Computed values

68.4SnO$_2$-26.3ZnO-5.3Ga$_2$O$_3$ glass (mol%) was studied in r²SCAN+rVV10 (remark: a learned potential made the glass), where its vibrational entropy S$_{vib}$ at 300 K equals 2.43 k_B per atom and its zero point energy E$_{ZP}$ equals 66.9 meV per atom. Within PBEsol+DMFT, TiNi4Ag (F-43m) (at 10 GPa) is found to have an electronic specific heat coefficient of 12.630 mJ/(mol K²). ordered MnI$_{2.5}$Br$_{0.5}$ (Pm) was studied in r²SCAN+U+rVV10, where its E$_{hull}$ equals 145 meV per atom, its N(E$_F$) equals 0.14 per eV per atom, its unenhanced Sommerfeld coefficient γ equals 1.32 mJ/(mol K²), its mass per unit volume equals 4.96 g/cm³ and its E$_{form}$ (SOC) equals -0.565 eV per atom. Sn$_4$Zn$_2$Ca$_3$ (C2/m) was studied in r²SCAN, where its E$_{hull}$ equals 36 meV per atom, its cohesion energy equals 3.01 eV per atom, its N(E$_F$) equals 0.18 per eV per atom, its unenhanced Sommerfeld coefficient γ equals 3.78 mJ/(mol K²), its mass per unit volume equals 5.22 g/cm³ and its E$_{form}$ (SOC) equals -0.541 eV per atom. Within PBEsol+DMFT, VTaTi$_2$N$_2$ (P4mm) is found to have an electronic specific heat coefficient of 11.826 mJ/(mol K²). Within r²SCAN, Ni$_2$La$_3$B$_2$N$_3$ (I4/mmm) is found to have a constant-volume heat capacity (Cv, 50 K) of 40 J/(mol K), a constant-volume heat capacity (Cv, 100 K) of 105 J/(mol K), a constant-volume heat capacity (Cv, 200 K) of 176 J/(mol K), a constant-volume heat capacity (Cv, 298 K) of 206 J/(mol K), a constant-volume heat capacity (Cv, 600 K) of 235 J/(mol K) and a constant-volume heat capacity (Cv, 1000 K) of 244 J/(mol K). Within r²SCAN, CoZrAs (Pnma) is found to have an E$_{hull}$ of 35 meV per atom, a cohesion energy of 5.28 eV per atom, a N(E$_F$) of 0.19 per eV per atom, an unenhanced Sommerfeld coefficient γ of 1.35 mJ/(mol K²) and a mass per unit volume of 8.27 g/cm³. NiMn2O4 (Imma) was studied in r²SCAN+U, where its vibrational contribution to the entropy at 50 K equals 4.2 J/(mol K), its vibrational contribution to the entropy at 100 K equals 22.4 J/(mol K), its vibrational contribution to the entropy at 200 K equals 72.1 J/(mol K), its vibrational contribution to the entropy at 298 K equals 119.0 J/(mol K), its vibrational contribution to the entropy at 600 K equals 224.0 J/(mol K) and its vibrational contribution to the entropy at 1000 K equals 308.7 J/(mol K). V3CrGa2C2 (P3m1) was studied in r²SCAN, where its E$_{hull}$ equals 27 meV per atom, its cohesion energy equals 5.26 eV per atom, its N(E$_F$) equals 0.57 per eV per atom, its unenhanced Sommerfeld coefficient γ equals 10.72 mJ/(mol K²) and its mass per unit volume equals 6.52 g/cm³. Within r²SCAN+rVV10, InAgFr$_2$I$_6$ (Fm-3m) is found to have an E$_{hull}$ of 12 meV per atom, a N(E$_F$) of 0.06 per eV per atom, an unenhanced Sommerfeld coefficient γ of 1.3 mJ/(mol K²), a mass per unit volume of 5.76 g/cm³ and an E$_{form}$ (SOC) of -1.010 eV per atom. Within r²SCAN+rVV10, CePu2I6 (C2/m) is found to have a cohesion energy of 3.69 eV per atom, a N(E$_F$) of 0.80 per eV per atom, an unenhanced Sommerfeld coefficient γ of 17.01 mJ/(mol K²), a mass per unit volume of 6.47 g/cm³ and an E$_{form}$ (SOC) of -1.357 eV per atom. AgTi$_2$ (I4/mmm) (-2.25% uniaxial strain along [001]) was studied in PBEsol+DMFT, where its electronic specific heat coefficient equals 4.155 mJ/(mol K²). Within r²SCAN+rVV10, PtBaAs (I4$_1$md) is found to have an E$_{hull}$ of 37 meV per atom, a cohesion energy of 4.91 eV per atom, a N(E$_F$) of 0.50 per eV per atom, an unenhanced Sommerfeld coefficient γ of 3.54 mJ/(mol K²), a mass per unit volume of 8.99 g/cm³ and an E$_{form}$ (SOC) of -1.083 eV per atom. Within r²SCAN+rVV10, harmonic, at constant volume, ordered CsTe$_{0.75}$Se$_{0.25}$ (P2/m) is found to have a harmonic heat capacity at 298 K by r2SCAN of 49.2 J/(mol K). Within r²SCAN+rVV10, Sc$_2$La$_3$Se$_7$ (C2/m) is found to have an E$_{hull}$ of 37 meV per atom, a cohesion energy of 5.51 eV per atom, a N(E$_F$) of 0.14 per eV per atom, an unenhanced Sommerfeld coefficient γ of 4.1 mJ/(mol K²) and a mass per unit volume of 5.59 g/cm³. La2ScGaO6 (P21/c) was studied in r²SCAN, where its constant-volume heat capacity (Cv, 50 K) equals 32 J/(mol K), its constant-volume heat capacity (Cv, 100 K) equals 87 J/(mol K), its constant-volume heat capacity (Cv, 200 K) equals 165 J/(mol K), its constant-volume heat capacity (Cv, 298 K) equals 202 J/(mol K), its constant-volume heat capacity (Cv, 600 K) equals 235 J/(mol K) and its constant-volume heat capacity (Cv, 1000 K) equals 244 J/(mol K). Within r²SCAN+rVV10, Si$_{0.56}$Zr$_{0.24}$Al$_{0.2}$O$_{0.76}$N$_{0.76}$ glass (remark: a learned potential made the glass) is found to have a vibrational entropy S$_{vib}$ at 300 K of 1.62 k_B per atom and a zero point energy E$_{ZP}$ of 96.1 meV per atom. NiTaSi (R-3m) was studied in PBEsol+DMFT, where its electronic specific heat coefficient equals 3.843 mJ/(mol K²). In$_2$RhCo$_2$Sc$_5$ (P4/mbm) was studied in r²SCAN, where its E$_{hull}$ equals 136 meV per atom, its cohesion energy equals 4.43 eV per atom, its N(E$_F$) equals 0.45 per eV per atom, its unenhanced Sommerfeld coefficient γ equals 10.7 mJ/(mol K²) and its mass per unit volume equals 5.96 g/cm³. BiYO$_4$ (P2/c) was studied in r²SCAN, harmonic, where its ω$_{upper}$/ω$_{lower}$ of the lowest phonon gap (r2SCAN, 1 if none) equals 1, its r2SCAN-calculated energy of zero-point motion equals 60.6 meV per atom and its DFT (r2SCAN) vibrational entropy at T = 298 K equals 128.4 J/(mol K). Within r²SCAN+rVV10, amorphous Al74Sr26 oxide (remark: a learned potential made the glass) is found to have a vibrational entropy S$_{vib}$ at 300 K of 2.03 k_B per atom and a zero point energy E$_{ZP}$ of 81.6 meV per atom. Within r²SCAN, Co$_2$TaB$_4$ (Immm) is found to have an E$_{hull}$ of 13 meV per atom, a cohesion energy of 6.50 eV per atom, a N(E$_F$) of 0.24 per eV per atom, an unenhanced Sommerfeld coefficient γ of 3.99 mJ/(mol K²), a mass per unit volume of 9.72 g/cm³ and an E$_{form}$ (SOC) of -0.474 eV per atom. FeHf$_3$Si$_3$ (C2/m) was studied in r²SCAN, where its E$_{hull}$ equals 8 meV per atom, its cohesion energy equals 6.17 eV per atom, its N(E$_F$) equals 0.41 per eV per atom, its unenhanced Sommerfeld coefficient γ equals 6.72 mJ/(mol K²), its mass per unit volume equals 10.01 g/cm³ and its E$_{form}$ (SOC) equals -0.778 eV per atom. Within PBEsol+DMFT, ordered VMn$_2$Ge$_{0.5}$Si$_{0.5}$ (I4mm) is found to have an electronic specific heat coefficient of 13.352 mJ/(mol K²). Within r²SCAN, V$_4$HfS$_8$ (P6$_3$/mmc) is found to have a vibrational contribution to the entropy at 50 K of 17 J/(mol K), a vibrational contribution to the entropy at 100 K of 69 J/(mol K), a vibrational contribution to the entropy at 200 K of 196 J/(mol K), a vibrational contribution to the entropy at 298 K of 300 J/(mol K), a vibrational contribution to the entropy at 600 K of 510 J/(mol K) and a vibrational contribution to the entropy at 1000 K of 671 J/(mol K). GaLiRb$_2$F$_6$ (Fm-3m) (element: Li) was studied in r²SCAN, harmonic, at constant volume, where its harmonic heat capacity at 298 K by r2SCAN equals 220 J/(mol K). Within r²SCAN, Pt$_{10}$Na$_3$Si$_5$ (R32) is found to have an E$_{hull}$ of 0.0 meV per atom, a cohesion energy of 5.35 eV per atom, a N(E$_F$) of 0.35 per eV per atom, an unenhanced Sommerfeld coefficient γ of 14.8 mJ/(mol K²), a mass per unit volume of 11.77 g/cm³ and an E$_{form}$ (SOC) of -0.686 eV per atom. Within r²SCAN, Cr$_2$Sr$_3$O$_8$ (R-3m) is found to have an E$_{hull}$ of 0.0 meV per atom, a N(E$_F$) of 0.20 per eV per atom, an unenhanced Sommerfeld coefficient γ of 6.2 mJ/(mol K²) and a mass per unit volume of 4.57 g/cm³. Within r²SCAN, RhRuHf$_2$ (Fm-3m) is found to have a lowest zone-centre optic mode frequency (negative when imaginary) of 148.4 cm^-1, an α$_V$/3 (300 K) of 7.838 ppm/°C, a heat-capacity-weighted average of the mode Grüneisen parameters at 300 K of 1.972, a constant-pressure heat capacity (Cp) at 300 K of 99.64 J/(mol K) and a 298.15 K entropy of 153.80 J/(mol K). Within r²SCAN, AuNi$_2$La (Pmma) is found to have an E$_{hull}$ of 0.0 meV per atom, a cohesion energy of 4.67 eV per atom, a N(E$_F$) of 0.48 per eV per atom, an unenhanced Sommerfeld coefficient γ of 4.56 mJ/(mol K²), a mass per unit volume of 10.55 g/cm³ and an E$_{form}$ (SOC) of -0.513 eV per atom. CrSmTeO$_6$ (P-31c) was studied in r²SCAN+U, where its vibrational contribution to the entropy at 50 K equals 10.8 J/(mol K), its vibrational contribution to the entropy at 100 K equals 38.7 J/(mol K), its vibrational contribution to the entropy at 200 K equals 101.7 J/(mol K), its vibrational contribution to the entropy at 298 K equals 160.2 J/(mol K), its vibrational contribution to the entropy at 600 K equals 290.7 J/(mol K) and its vibrational contribution to the entropy at 1000 K equals 399.6 J/(mol K). Within r²SCAN, SnZn$_2$AuCa (I4mm) is found to have an E$_{hull}$ of 59 meV per atom, a cohesion energy of 2.79 eV per atom, a N(E$_F$) of 0.38 per eV per atom, an unenhanced Sommerfeld coefficient γ of 4.45 mJ/(mol K²), a mass per unit volume of 7.53 g/cm³ and an E$_{form}$ (SOC) of -0.459 eV per atom.